Q: What does r²SCAN+U give for the strontium cobalt niobium oxide Sr2CoNbO6 (Fm-3m) (at T = 300 K)?
A: The lattice thermal conductivity is 8.7 W/(m K), the isotopically pure lattice thermal conductivity is 8.7 W/(m K), the lattice thermal conductivity in 100 nm grains is 7.2 W/(m K), the lattice thermal diffusivity is 3.2 mm²/s, the isochoric heat capacity is 2.74 MJ/(m³ K) and the heat capacity weighted anharmonic linewidth percent of frequency is 1.8.

Task: estimate the DFT (r2SCAN) result for Mg4Ir2InSn (P-6m2).
Answer: absorption of a small sphere in water (400 to 700 nm) 23 μm²/μm³ and absorption of a small sphere in water (700 to 1350 nm) 7.9 μm²/μm³

Q: What does hybrid DFT (HSE06) give for LiNbCoGa intermetallic (F-43m)?
A: The calculated least direct gap is 1.69 eV and the calculated band gap with spin-orbit coupling is 1.30 eV.

Q: What does r²SCAN with HSE06 band edges give for lead on the samarium site in Pb2SmAl3O8 (Pn-3m) (at the allowed chemical potentials that minimize its formation energy) (remark: The perfect crystal gains by a distortion that a defect or a carrier set off in another calculation, so it is probably unstable at 0 K, and these numbers are for the undistorted form)?
A: The formation energy with Fermi level at valence band top (charge +1) is -0.46 eV, the formation energy with Fermi level at valence band top (charge 0) is 0.72 eV and the formation energy with Fermi level at valence band top (charge -1) is 2.46 eV.

Q: What does DFT (r2SCAN) give for LaRh2Sn2 intermetallic (P4/nmm)?
A: The mean Bader basin volume (La) is 22.6 Å³, the mean Bader basin volume (Rh) is 22.4 Å³ and the mean Bader basin volume (Sn) is 20.9 Å³.

Q: What does r²SCAN+U and HSE06 give for the magnesium manganese tin oxide MgMn2SnO6 (R3) (remark: signs depend on the cell's orientation)?
A: The piezoelectric strain coefficient (d11) is 3.1 pC/N, the piezoelectric strain coefficient (d14) is -4.0 pC/N, the piezoelectric strain coefficient (d15) is 3.2 pC/N, the piezoelectric strain coefficient (d22) is 0.1 pC/N, the piezoelectric strain coefficient (d31) is -0.1 pC/N and the piezoelectric strain coefficient (d33) is 1.7 pC/N.

Task: estimate the DFT (r2SCAN) result for Ba2Pt2In intermetallic (C2/c).
Answer: elastic constant (C11) 77.6 GPa, elastic constant (C12) 39.3 GPa, elastic constant (C13) 51.8 GPa, elastic constant (C22) 84.1 GPa, elastic constant (C23) 45.2 GPa and elastic constant (C33) 92.3 GPa

Q: What does r²SCAN with HSE06 band edges give for the point defect Ag(i) in C (Fd-3m) (at the allowed chemical potentials that minimize its formation energy)?
A: The formation energy with Fermi level in mid gap is 26.06 eV.

Q: What does r²SCAN+U give for the magnesium molybdenum oxide Mg4Mo2O9 (C2/c)?
A: The energy above hull is 41 meV/atom and the density is 4.51 g/cm³.

Q: What does r²SCAN shifted to the HSE06 gap+SOC give for PbLi2SiSe3S (Cm)?
A: The refractive index at long wavelengths is 2.73, the electronic permittivity is 7.46, the refractive index at 589 nm is 3.24, the birefringence at long wavelengths is 0.212, the birefringence at 589 nm is 0.428 and the onset of direct absorption at 1 per μm is 1.86 eV.

Task: estimate the DFT (r2SCAN) result for the neutral point defect V(O) in barium zirconium tantalum oxide Ba2ZrTaO6 (Fm-3m).
Answer: change of the net moment by a vacancy 0.00 μB

Task: estimate the DFT (r2SCAN) result for Mn3Ir intermetallic (Pmmn) (remark: metallic, and in good metals electrons carry most of the heat).
Answer: bulk over shear modulus 2.22, longitudinal sound speed 4.54 km/s, transverse sound speed 2.41 km/s, mean sound speed 2.69 km/s, Debye temperature 331 K and minimum lattice thermal conductivity 0.89 W/(m K)